With r²SCAN, we obtain for Mn$_{2}$Pt$_{9}$Zn in No. 123 a DOS(E$_{F}$) (with SOC) of 0.77 per eV per atom and an E$_{coh}$ with spin-orbit coupling of 4.97 eV per atom.
With r²SCAN, we obtain for Hf$_{2}$TaNi$_{9}$ in No. 123 a DOS(E$_{F}$) (with SOC) of 0.75 per eV per atom and an E$_{coh}$ with spin-orbit coupling of 5.43 eV per atom.
Calculations on Hf2ZnAl3 in R-3m with r²SCAN yield a DOS(E$_{F}$) (with SOC) of 0.34 per eV per atom and an E$_{coh}$ with spin-orbit coupling of 4.55 eV per atom.
Calculations on LaSb$_{3}$ in No. 12 with r2SCAN+rVV10 yield a DOS(E$_{F}$) (with SOC) of 0.36 per eV per atom.
Calculations on ordered SrPt$_{2}$Ge$_{0.5}$Si$_{1.5}$ in No. 115 with r²SCAN yield a DOS(E$_{F}$) (with SOC) of 0.42 per eV per atom.
Calculations on Ta$_{3}$Sb in No. 123 with r²SCAN yield a DOS(E$_{F}$) (with SOC) of 0.43 per eV per atom.
With r²SCAN, we obtain for ordered Sr$_{0.75}$Ca$_{0.25}$Ir$_{2}$ in No. 160 a DOS(E$_{F}$) (with SOC) of 0.95 per eV per atom.
Calculations on Pd$_{2}$PtIn in No. 123 with r²SCAN yield a DOS(E$_{F}$) (with SOC) of 0.66 per eV per atom.
Calculations on LaPu2O6 in Immm with r²SCAN yield a DOS(E$_{F}$) (with SOC) of 0.29 per eV per atom.
With r²SCAN, we obtain for MoCrNiIr in Pmmm a DOS(E$_{F}$) (with SOC) of 0.51 per eV per atom.
With r²SCAN, we obtain for Y$_{7}$Pt$_{3}$ in No. 186 a DOS(E$_{F}$) (with SOC) of 1.10 per eV per atom and an E$_{coh}$ with spin-orbit coupling of 5.28 eV per atom.
With r²SCAN, we obtain for Sr2Pt3AgGe4 in P-4m2 a DOS(E$_{F}$) (with SOC) of 0.41 per eV per atom.
With r²SCAN, we obtain for Pa3Pu2O9 in I-4m2 a DOS(E$_{F}$) (with SOC) of 0.73 per eV per atom.
With r2SCAN+rVV10, we obtain for BaAu$_{2}$InSe$_{4}$ in No. 23 a DOS(E$_{F}$) (with SOC) of 0.31 per eV per atom.
Calculations on Bi$_{2}$ZnO$_{6}$ in No. 136 with r²SCAN yield a DOS(E$_{F}$) (with SOC) of 0.04 per eV per atom.
With r2SCAN+rVV10, we obtain for La$_{3}$SnO in No. 65 a DOS(E$_{F}$) (with SOC) of 0.71 per eV per atom.
With r²SCAN, we obtain for NiRh2Pt9 in P4/mmm a DOS(E$_{F}$) (with SOC) of 1.36 per eV per atom and an E$_{coh}$ with spin-orbit coupling of 5.15 eV per atom.
Calculations on ScHf$_{2}$Co$_{3}$ in No. 164 with r²SCAN yield a DOS(E$_{F}$) (with SOC) of 0.40 per eV per atom and an E$_{coh}$ with spin-orbit coupling of 5.39 eV per atom.
Calculations on Ba$_{4}$Pt$_{2}$Ag$_{5}$ in No. 10 with r²SCAN yield a DOS(E$_{F}$) (with SOC) of 0.30 per eV per atom.
Calculations on Cu$_{2}$HgI$_{5}$ in No. 1 with r2SCAN+rVV10 yield a DOS(E$_{F}$) (with SOC) of 0.49 per eV per atom.
Calculations on La$_{5}$Au$_{2}$Sb in No. 140 with r²SCAN yield a DOS(E$_{F}$) (with SOC) of 0.93 per eV per atom.
With r²SCAN, we obtain for TaNi$_{2}$P$_{2}$ in No. 164 a DOS(E$_{F}$) (with SOC) of 0.50 per eV per atom and an E$_{coh}$ with spin-orbit coupling of 5.36 eV per atom.
Calculations on La6Fe2Au in Immm with r²SCAN yield a DOS(E$_{F}$) (with SOC) of 0.84 per eV per atom.
Calculations on Cu$_{3}$SbTe$_{4}$ in No. 121 with r2SCAN+rVV10 yield a DOS(E$_{F}$) (with SOC) of 0.23 per eV per atom.
With r²SCAN, we obtain for Hf2Rh6B in Fm-3m a DOS(E$_{F}$) (with SOC) of 0.61 per eV per atom and an E$_{coh}$ with spin-orbit coupling of 6.44 eV per atom.
Calculations on YIr2In7 in I4/mmm with r²SCAN yield a DOS(E$_{F}$) (with SOC) of 0.47 per eV per atom.
With r²SCAN, we obtain for ordered Hf$_{0.5}$Ti$_{0.5}$Zn in No. 123 a DOS(E$_{F}$) (with SOC) of 0.43 per eV per atom and an E$_{coh}$ with spin-orbit coupling of 3.62 eV per atom.
Calculations on MgAuGa in No. 189 with r²SCAN yield a DOS(E$_{F}$) (with SOC) of 0.26 per eV per atom.
With r²SCAN, we obtain for Ta$_{3}$MoMn$_{8}$ in No. 156 a DOS(E$_{F}$) (with SOC) of 0.65 per eV per atom.
With r2SCAN+rVV10, we obtain for La$_{6}$GeSb$_{2}$Se$_{3}$ in No. 12 a DOS(E$_{F}$) (with SOC) of 0.35 per eV per atom.
With r²SCAN, we obtain for TaWAl$_{2}$ in No. 6 a DOS(E$_{F}$) (with SOC) of 0.37 per eV per atom and an E$_{coh}$ with spin-orbit coupling of 5.75 eV per atom.
With r²SCAN, we obtain for Hf4In5Al in P4/m a DOS(E$_{F}$) (with SOC) of 0.48 per eV per atom.